Cu2OSe [No. 187] by PBEsol → volume of the unit cell (Z = 3) 183.4 Å³, volume per atom 15.28 Å³
Na4TlY3O8 [No. 166] by r2SCAN → volume of the unit cell (hexagonal axes, Z = 3) 658.1 Å³
NaCuF4 [No. 147] by r2SCAN → volume of the unit cell (18 atoms) 215.6 Å³
Cs2Cd2SbBi [No. 99] by revTPSS → volume of the unit cell (6 atoms) 226.0 Å³
AuIn3P2Te2 [No. 115] by r2SCAN+rVV10 → volume of the unit cell 231.8 Å³, number of formula units Z 1
TaVO4 [No. 109] by r2SCAN+rVV10 → volume of the unit cell (24 atoms) 263.0 Å³
Ti2Pt2S6TeSe [No. 1] by r2SCAN+D3(BJ) → volume of the unit cell (12 atoms) 242.8 Å³, volume per atom 20.23 Å³
Cd3Mg3S2Se4 [No. 156] by r2SCAN → volume of the unit cell 316.5 Å³, number of formula units Z 1, volume per atom 26.38 Å³
RbCl2 [I4/mmm] by PBEsol → volume of the unit cell 409.1 Å³, number of formula units Z 4
B3 ZnO by PBE → volume of the unit cell (8 atoms) 99.73 Å³
CsSrInCl6 [No. 149] by r2SCAN+D3(BJ) → volume of the unit cell 325.8 Å³, number of formula units Z 1
Ru2BeGe [No. 123] by r2SCAN+rVV10 → volume of the unit cell 48.16 Å³, number of formula units Z 1
Sr2CuF6 [No. 64] by PBEsol → volume of the unit cell 530.6 Å³, number of atoms in the cell 36
Ni [No. 225] by r2SCAN → volume of the unit cell 42.08 Å³, number of atoms in the cell 4
C6H21BN3P [No. 9] by PET-OMAD-S+D3(BJ) (machine-learned potential) → volume of the unit cell 1011 Å³, number of atoms in the cell 128
HfZrO [No. 156] by r2SCAN → volume of the unit cell (3 atoms) 46.83 Å³
BAl4As4Sb [No. 119] by MS-PBEl → volume of the unit cell 451.2 Å³, number of atoms in the cell 20
Fe3Ag [Pm-3m] by PBE → volume of the unit cell (Z = 1) 53.59 Å³
TiMo5PtAl [Pmm2] by r2SCAN+SOC → volume of the unit cell 123.1 Å³, number of formula units Z 1
Be2Zn2S3Se [Pm] by r2SCAN → volume of the unit cell 140.9 Å³, number of atoms in the cell 8
Ba3La2Ge2Se4 [P63/mmc] by r2SCAN+rVV10 → volume of the unit cell (22 atoms) 680.0 Å³
Cs2CoH4 [No. 139] by SevenNet-0 (machine-learned potential) → volume of the unit cell 291.2 Å³, number of formula units Z 2, volume per atom 20.80 Å³
TaNb4 [I4/m] by PET-MAD-S 1.6 (machine-learned potential) → volume of the unit cell 182.3 Å³, number of atoms in the cell 10, volume per atom 18.23 Å³
Sc2Au3Zn [No. 164] by r2SCAN+SOC → volume of the unit cell 108.2 Å³, number of formula units Z 1
Zr2TiCrN4 [No. 10] by PBE → volume of the unit cell (Z = 1) 85.24 Å³
Cd2TaN3 [No. 36] by PBEsol → volume of the unit cell 365.4 Å³, number of atoms in the cell 24, volume per atom 15.22 Å³
Sr2CaAs4 [No. 43] by r2SCAN+rVV10 → volume of the unit cell (56 atoms) 1515 Å³, volume per atom 27.05 Å³
ScSbSe2Te [No. 160] by PET-OMat-S+D3(BJ) (machine-learned potential) → volume of the unit cell (hexagonal axes, Z = 3) 390.4 Å³
Mn4FeRu3Ni4Al4 [P-43m] by MACE-MPA-0 (machine-learned potential) → volume of the unit cell (Z = 1) 203.3 Å³
AuGaSe2 [I-42m] by r2SCAN → volume of the unit cell 427.5 Å³, number of atoms in the cell 16, volume per atom 26.72 Å³
CoPd2Se4 [No. 12] by PBEsol → volume of the unit cell (14 atoms) 243.3 Å³
CuMn14S14At [I-4] by r2SCAN+U → volume of the unit cell (Z = 2) 1356 Å³